DFT results

We ran HSE06 + spin-orbit coupling on free carriers (electrons) in KLi$_{6}$BiO$_{6}$ in #166 and found that its thermoelectric power (TEP) at 900 K with doping of 1e+18 per cubic centimetre is -557 μV/K, its thermoelectric power (TEP) at 900 K with doping of 1e+19 per cubic centimetre is -360 μV/K and its thermoelectric power (TEP) at 900 K with doping of 1e+20 per cubic centimetre is -175 μV/K.
When free carriers (electrons) in kesterite Cu$_{2}$ZnGeTe$_{4}$ is calculated with HSE06 + spin-orbit coupling, the thermoelectric power (TEP) at 900 K with doping of 1e+18 per cubic centimetre is -62 μV/K, the thermoelectric power (TEP) at 900 K with doping of 1e+19 per cubic centimetre is -241 μV/K, the thermoelectric power (TEP) at 900 K with doping of 1e+20 per cubic centimetre is -179 μV/K and the thermoelectric power (TEP) at 900 K with doping of 1e+21 per cubic centimetre is -82 μV/K.
We ran HSE06 + spin-orbit coupling on holes in spinel CdIn2O4 in Fd-3m and found that its thermoelectric power (TEP) at 900 K with doping of 1e+18 per cubic centimetre is 934 μV/K, its thermoelectric power (TEP) at 900 K with doping of 1e+19 per cubic centimetre is 736 μV/K, its thermoelectric power (TEP) at 900 K with doping of 1e+20 per cubic centimetre is 537 μV/K and its thermoelectric power (TEP) at 900 K with doping of 1e+21 per cubic centimetre is 339 μV/K.
We ran HSE06 + spin-orbit coupling on free carriers (electrons) in Li$_{2}$TaNbO$_{6}$ in #146 and found that its thermoelectric power (TEP) at 900 K with doping of 1e+18 per cubic centimetre is -838 μV/K, its thermoelectric power (TEP) at 900 K with doping of 1e+19 per cubic centimetre is -639 μV/K, its thermoelectric power (TEP) at 900 K with doping of 1e+20 per cubic centimetre is -441 μV/K and its thermoelectric power (TEP) at 900 K with doping of 1e+21 per cubic centimetre is -244 μV/K.
When p-type carriers in Ba$_{3}$MgSi$_{2}$O$_{8}$ in #147 is calculated with HSE06 + spin-orbit coupling (remark: The holes are so heavy that they may hop rather than move in bands, which the calculation assumes), the thermoelectric power (TEP) at 900 K with doping of 1e+18 per cubic centimetre is 834 μV/K, the thermoelectric power (TEP) at 900 K with doping of 1e+19 per cubic centimetre is 636 μV/K, the thermoelectric power (TEP) at 900 K with doping of 1e+20 per cubic centimetre is 437 μV/K and the thermoelectric power (TEP) at 900 K with doping of 1e+21 per cubic centimetre is 242 μV/K.
We ran HSE06 + spin-orbit coupling on electrons in Sr2LaNbO6 in P21/c and found that its thermoelectric power (TEP) at 900 K with doping of 1e+18 per cubic centimetre is -731 μV/K, its thermoelectric power (TEP) at 900 K with doping of 1e+19 per cubic centimetre is -533 μV/K, its thermoelectric power (TEP) at 900 K with doping of 1e+20 per cubic centimetre is -341 μV/K and its thermoelectric power (TEP) at 900 K with doping of 1e+21 per cubic centimetre is -172 μV/K.
We ran HSE06 + spin-orbit coupling on p-type carriers in α-NaFeO2-type potassium bismuth sulfide and found that its thermoelectric power (TEP) at 900 K with doping of 1e+18 per cubic centimetre is 852 μV/K, its thermoelectric power (TEP) at 900 K with doping of 1e+19 per cubic centimetre is 658 μV/K, its thermoelectric power (TEP) at 900 K with doping of 1e+20 per cubic centimetre is 460 μV/K and its thermoelectric power (TEP) at 900 K with doping of 1e+21 per cubic centimetre is 259 μV/K.
When p-type carriers in CaAg$_{2}$F$_{8}$ in #97 is calculated with HSE06 + spin-orbit coupling, the thermoelectric power (TEP) at 900 K with doping of 1e+18 per cubic centimetre is 829 μV/K, the thermoelectric power (TEP) at 900 K with doping of 1e+19 per cubic centimetre is 630 μV/K, the thermoelectric power (TEP) at 900 K with doping of 1e+20 per cubic centimetre is 433 μV/K and the thermoelectric power (TEP) at 900 K with doping of 1e+21 per cubic centimetre is 240 μV/K.